{"formula": "GaNi3Mn2", "sg": "#164", "xc": "r2SCAN", "plasma frequency ω_p [eV]": 5.87, "root-mean-square Fermi velocity [×10⁵ m/s]": 4.57, "figure of merit ρ_0λ [×10⁻¹⁶ Ω m²]": 9.29, "lowest plasma frequency ω_p [eV]": 4.96, "maximum plasma energy ħω_p [eV]": 6.27, "resistivity–mean free path product along the best axis [×10⁻¹⁶ Ω m²]": 8.57}
{"formula": "Ir2Rh3V4", "sg": "#12", "xc": "r2SCAN", "plasma frequency ω_p [eV]": 3.48, "root-mean-square Fermi velocity [×10⁵ m/s]": 2.86, "figure of merit ρ_0λ [×10⁻¹⁶ Ω m²]": 12.9, "lowest plasma frequency ω_p [eV]": 2.94, "maximum plasma energy ħω_p [eV]": 4.32, "resistivity–mean free path product along the best axis [×10⁻¹⁶ Ω m²]": 8.11}
{"formula": "Co2CuGa3", "sg": "P4/mmm", "xc": "r2SCAN", "plasma frequency ω_p [eV]": 4.55, "root-mean-square Fermi velocity [×10⁵ m/s]": 5.61, "figure of merit ρ_0λ [×10⁻¹⁶ Ω m²]": 13.6, "lowest plasma frequency ω_p [eV]": 3.58, "maximum plasma energy ħω_p [eV]": 4.96, "resistivity–mean free path product along the best axis [×10⁻¹⁶ Ω m²]": 11.3}
{"formula": "InMg5Ba6", "sg": "#71", "xc": "r2SCAN", "plasma frequency ω_p [eV]": 2.80, "root-mean-square Fermi velocity [×10⁵ m/s]": 3.99, "figure of merit ρ_0λ [×10⁻¹⁶ Ω m²]": 26.7, "lowest plasma frequency ω_p [eV]": 2.49, "maximum plasma energy ħω_p [eV]": 2.97, "resistivity–mean free path product along the best axis [×10⁻¹⁶ Ω m²]": 24.7}
{"formula": "Bi2HfSr", "sg": "#166", "xc": "r²SCAN+rVV10", "plasma frequency ω_p [eV]": 2.21, "root-mean-square Fermi velocity [×10⁵ m/s]": 5.73, "figure of merit ρ_0λ [×10⁻¹⁶ Ω m²]": 59.4, "lowest plasma frequency ω_p [eV]": 1.78, "maximum plasma energy ħω_p [eV]": 2.40, "resistivity–mean free path product along the best axis [×10⁻¹⁶ Ω m²]": 51.3}
{"formula": "Ca6Si5N2", "sg": "Pmmn", "xc": "r2SCAN", "plasma frequency ω_p [eV]": 2.02, "root-mean-square Fermi velocity [×10⁵ m/s]": 5.26, "figure of merit ρ_0λ [×10⁻¹⁶ Ω m²]": 64.9, "lowest plasma frequency ω_p [eV]": 0.48, "maximum plasma energy ħω_p [eV]": 3.30, "resistivity–mean free path product along the best axis [×10⁻¹⁶ Ω m²]": 24.6}
{"formula": "ZnRh8Cr2", "sg": "#12", "xc": "r2SCAN", "plasma frequency ω_p [eV]": 2.85, "root-mean-square Fermi velocity [×10⁵ m/s]": 2.15, "figure of merit ρ_0λ [×10⁻¹⁶ Ω m²]": 14.1, "lowest plasma frequency ω_p [eV]": 2.53, "maximum plasma energy ħω_p [eV]": 3.02, "resistivity–mean free path product along the best axis [×10⁻¹⁶ Ω m²]": 12.1}
{"formula": "Pt3Cr5", "sg": "#65", "xc": "r2SCAN", "plasma frequency ω_p [eV]": 4.04, "root-mean-square Fermi velocity [×10⁵ m/s]": 4.21, "figure of merit ρ_0λ [×10⁻¹⁶ Ω m²]": 13.8, "lowest plasma frequency ω_p [eV]": 3.91, "maximum plasma energy ħω_p [eV]": 4.20, "resistivity–mean free path product along the best axis [×10⁻¹⁶ Ω m²]": 13.1}
{"formula": "AuPt2Mn", "sg": "#139", "xc": "r2SCAN", "plasma frequency ω_p [eV]": 4.51, "root-mean-square Fermi velocity [×10⁵ m/s]": 4.94, "figure of merit ρ_0λ [×10⁻¹⁶ Ω m²]": 13.0, "lowest plasma frequency ω_p [eV]": 3.80, "maximum plasma energy ħω_p [eV]": 4.83, "resistivity–mean free path product along the best axis [×10⁻¹⁶ Ω m²]": 11.8}
{"formula": "ZnPd4Fe", "sg": "#123", "xc": "r2SCAN", "plasma frequency ω_p [eV]": 5.56, "root-mean-square Fermi velocity [×10⁵ m/s]": 6.69, "figure of merit ρ_0λ [×10⁻¹⁶ Ω m²]": 11.4, "lowest plasma frequency ω_p [eV]": 4.82, "maximum plasma energy ħω_p [eV]": 5.90, "resistivity–mean free path product along the best axis [×10⁻¹⁶ Ω m²]": 10.2}
{"formula": "Al2Zn15Y2", "sg": "#166", "xc": "r2SCAN", "plasma frequency ω_p [eV]": 4.17, "root-mean-square Fermi velocity [×10⁵ m/s]": 7.57, "figure of merit ρ_0λ [×10⁻¹⁶ Ω m²]": 22.7, "lowest plasma frequency ω_p [eV]": 3.96, "maximum plasma energy ħω_p [eV]": 4.55, "resistivity–mean free path product along the best axis [×10⁻¹⁶ Ω m²]": 19.8}
{"formula": "Pt9MnMg2", "sg": "#123", "xc": "r2SCAN", "plasma frequency ω_p [eV]": 5.22, "root-mean-square Fermi velocity [×10⁵ m/s]": 4.39, "figure of merit ρ_0λ [×10⁻¹⁶ Ω m²]": 8.79, "lowest plasma frequency ω_p [eV]": 4.57, "maximum plasma energy ħω_p [eV]": 5.52, "resistivity–mean free path product along the best axis [×10⁻¹⁶ Ω m²]": 8.03}
{"formula": "CuPt2Mg4", "sg": "#166", "xc": "r2SCAN", "plasma frequency ω_p [eV]": 5.60, "root-mean-square Fermi velocity [×10⁵ m/s]": 7.68, "figure of merit ρ_0λ [×10⁻¹⁶ Ω m²]": 12.9, "lowest plasma frequency ω_p [eV]": 4.71, "maximum plasma energy ħω_p [eV]": 6.00, "resistivity–mean free path product along the best axis [×10⁻¹⁶ Ω m²]": 11.7}
{"formula": "Mn7CdO12", "sg": "#204", "xc": "r²SCAN+U", "plasma frequency ω_p [eV]": 2.83, "root-mean-square Fermi velocity [×10⁵ m/s]": 5.05, "figure of merit ρ_0λ [×10⁻¹⁶ Ω m²]": 31.2, "transport spin polarization [%]": 100}
{"formula": "MnFe2Ge", "sg": "#216", "xc": "r2SCAN", "plasma frequency ω_p [eV]": 5.73, "root-mean-square Fermi velocity [×10⁵ m/s]": 5.30, "figure of merit ρ_0λ [×10⁻¹⁶ Ω m²]": 9.85, "transport spin polarization [%]": 79}
{"formula": "Pt5NiNb", "sg": "#123", "xc": "r2SCAN", "plasma frequency ω_p [eV]": 4.41, "root-mean-square Fermi velocity [×10⁵ m/s]": 4.36, "figure of merit ρ_0λ [×10⁻¹⁶ Ω m²]": 12.1, "lowest plasma frequency ω_p [eV]": 4.32, "maximum plasma energy ħω_p [eV]": 4.46, "resistivity–mean free path product along the best axis [×10⁻¹⁶ Ω m²]": 12.0}
{"formula": "Pu2AgS4", "sg": "#227", "xc": "r²SCAN+rVV10", "plasma frequency ω_p [eV]": 0.58, "root-mean-square Fermi velocity [×10⁵ m/s]": 0.44, "figure of merit ρ_0λ [×10⁻¹⁶ Ω m²]": 72.7, "transport spin polarization [%]": 100}
{"formula": "Au5Rb8Cl", "sg": "#82", "xc": "r2SCAN", "plasma frequency ω_p [eV]": 1.04, "root-mean-square Fermi velocity [×10⁵ m/s]": 1.59, "figure of merit ρ_0λ [×10⁻¹⁶ Ω m²]": 78.7, "lowest plasma frequency ω_p [eV]": 0.86, "maximum plasma energy ħω_p [eV]": 1.12, "resistivity–mean free path product along the best axis [×10⁻¹⁶ Ω m²]": 69.8}
{"formula": "AgScY2O", "sg": "#123", "xc": "r2SCAN", "plasma frequency ω_p [eV]": 2.89, "root-mean-square Fermi velocity [×10⁵ m/s]": 2.80, "figure of merit ρ_0λ [×10⁻¹⁶ Ω m²]": 17.6, "lowest plasma frequency ω_p [eV]": 2.59, "maximum plasma energy ħω_p [eV]": 3.03, "resistivity–mean free path product along the best axis [×10⁻¹⁶ Ω m²]": 16.4}
{"formula": "Ni12Li2P7", "sg": "#174", "xc": "r2SCAN", "plasma frequency ω_p [eV]": 2.71, "root-mean-square Fermi velocity [×10⁵ m/s]": 2.52, "figure of merit ρ_0λ [×10⁻¹⁶ Ω m²]": 19.1, "lowest plasma frequency ω_p [eV]": 2.26, "maximum plasma energy ħω_p [eV]": 3.44, "resistivity–mean free path product along the best axis [×10⁻¹⁶ Ω m²]": 12.3}
{"formula": "SnPt4Sr2As3", "sg": "#115", "xc": "r2SCAN", "plasma frequency ω_p [eV]": 4.23, "root-mean-square Fermi velocity [×10⁵ m/s]": 4.80, "figure of merit ρ_0λ [×10⁻¹⁶ Ω m²]": 14.6, "lowest plasma frequency ω_p [eV]": 3.32, "maximum plasma energy ħω_p [eV]": 4.61, "resistivity–mean free path product along the best axis [×10⁻¹⁶ Ω m²]": 12.6}
{"formula": "CsCl-type PuRu", "sg": "Pm-3m", "xc": "r2SCAN", "plasma frequency ω_p [eV]": 5.06, "root-mean-square Fermi velocity [×10⁵ m/s]": 3.59, "figure of merit ρ_0λ [×10⁻¹⁶ Ω m²]": 8.44, "transport spin polarization [%]": -24}
{"formula": "TiScSr2O6", "sg": "#12", "xc": "r2SCAN", "plasma frequency ω_p [eV]": 2.00, "root-mean-square Fermi velocity [×10⁵ m/s]": 2.31, "figure of merit ρ_0λ [×10⁻¹⁶ Ω m²]": 29.5, "lowest plasma frequency ω_p [eV]": 1.96, "maximum plasma energy ħω_p [eV]": 2.03, "resistivity–mean free path product along the best axis [×10⁻¹⁶ Ω m²]": 29.3}
{"formula": "Al5Pd3Y2", "sg": "#72", "xc": "r2SCAN", "plasma frequency ω_p [eV]": 2.43, "root-mean-square Fermi velocity [×10⁵ m/s]": 3.23, "figure of merit ρ_0λ [×10⁻¹⁶ Ω m²]": 30.5, "lowest plasma frequency ω_p [eV]": 1.97, "maximum plasma energy ħω_p [eV]": 3.15, "resistivity–mean free path product along the best axis [×10⁻¹⁶ Ω m²]": 19.3}
{"formula": "ordered Ba0.5Ca0.5Au", "sg": "#194", "xc": "r2SCAN", "plasma frequency ω_p [eV]": 3.29, "root-mean-square Fermi velocity [×10⁵ m/s]": 5.64, "figure of merit ρ_0λ [×10⁻¹⁶ Ω m²]": 26.3, "lowest plasma frequency ω_p [eV]": 2.85, "maximum plasma energy ħω_p [eV]": 3.49, "resistivity–mean free path product along the best axis [×10⁻¹⁶ Ω m²]": 23.4}
{"formula": "Ba2AgAu2", "sg": "P4/mbm", "xc": "r2SCAN", "plasma frequency ω_p [eV]": 2.88, "root-mean-square Fermi velocity [×10⁵ m/s]": 4.26, "figure of merit ρ_0λ [×10⁻¹⁶ Ω m²]": 28.0, "lowest plasma frequency ω_p [eV]": 2.87, "maximum plasma energy ħω_p [eV]": 2.88, "resistivity–mean free path product along the best axis [×10⁻¹⁶ Ω m²]": 25.0}
{"formula": "AlCu3Pt4", "sg": "#139", "xc": "r2SCAN", "plasma frequency ω_p [eV]": 5.28, "root-mean-square Fermi velocity [×10⁵ m/s]": 6.23, "figure of merit ρ_0λ [×10⁻¹⁶ Ω m²]": 12.0, "lowest plasma frequency ω_p [eV]": 5.21, "maximum plasma energy ħω_p [eV]": 5.42, "resistivity–mean free path product along the best axis [×10⁻¹⁶ Ω m²]": 11.9}
{"formula": "LaYMgAg", "sg": "F-43m", "xc": "r2SCAN", "plasma frequency ω_p [eV]": 3.52, "root-mean-square Fermi velocity [×10⁵ m/s]": 3.62, "figure of merit ρ_0λ [×10⁻¹⁶ Ω m²]": 16.3}
{"formula": "Ta4AlS8", "sg": "#216", "xc": "r2SCAN", "plasma frequency ω_p [eV]": 1.57, "root-mean-square Fermi velocity [×10⁵ m/s]": 2.02, "figure of merit ρ_0λ [×10⁻¹⁶ Ω m²]": 41.8}
{"formula": "Hf5VFe4", "sg": "P4/mmm", "xc": "r2SCAN", "plasma frequency ω_p [eV]": 2.91, "root-mean-square Fermi velocity [×10⁵ m/s]": 4.01, "figure of merit ρ_0λ [×10⁻¹⁶ Ω m²]": 25.4, "lowest plasma frequency ω_p [eV]": 1.55, "maximum plasma energy ħω_p [eV]": 3.39, "resistivity–mean free path product along the best axis [×10⁻¹⁶ Ω m²]": 19.1}
{"formula": "RhNb2Ti8", "sg": "#12", "xc": "r2SCAN", "plasma frequency ω_p [eV]": 2.38, "root-mean-square Fermi velocity [×10⁵ m/s]": 1.94, "figure of merit ρ_0λ [×10⁻¹⁶ Ω m²]": 18.7, "lowest plasma frequency ω_p [eV]": 2.06, "maximum plasma energy ħω_p [eV]": 2.60, "resistivity–mean free path product along the best axis [×10⁻¹⁶ Ω m²]": 16.3}
{"formula": "AlMg16Sr2", "sg": "#160", "xc": "r2SCAN", "plasma frequency ω_p [eV]": 3.32, "root-mean-square Fermi velocity [×10⁵ m/s]": 5.08, "figure of merit ρ_0λ [×10⁻¹⁶ Ω m²]": 24.6, "lowest plasma frequency ω_p [eV]": 3.26, "maximum plasma energy ħω_p [eV]": 3.42, "resistivity–mean free path product along the best axis [×10⁻¹⁶ Ω m²]": 22.1}